Computed values

Sr₂YAlO₅ [C2/m, No. 12] by r2SCAN → cell volume V 470.5 Å³, number of atoms in the cell 36
Cs₂RbWF₆ [Fm3̄m, No. 225] by PBEsol → unit-cell volume (40 atoms) 813.0 Å³
SrPt₂Al₉ [P6/mmm, No. 191] by WC → volume of the unit cell 230.1 Å³, number of atoms in the cell 12, volume per atom 19.17 Å³
Tl2SiTe3 [Pnma] by vdW-DF-cx → volume of the unit cell (Z = 4) 772.1 Å³
ZrAl₂Si [I4/mmm, No. 139] by r2SCAN → volume of the conventional unit cell (8 atoms) 133.4 Å³
TiBr2 [P63mc] by r2SCAN+U+rVV10 → unit cell volume (6 atoms) 163.7 Å³
Co₁₂HfTiSi₈ [P6̄m2, No. 187] by r2SCAN → volume of the conventional unit cell 252.5 Å³, number of formula units Z 1
Ti2InC [P63/mmc] by r2SCAN → cell volume V 120.1 Å³, number of atoms in the cell 8